Simulation summary

r²SCAN+rVV10 predicts that K₆MnS₄ (P6₃mc, #186) has a switching barrier upper bound of 71.1 meV/atom, a polar well depth upper bound of 71.1 meV/atom and a non-polar reference's energy above the crystal of 71.1 meV/atom.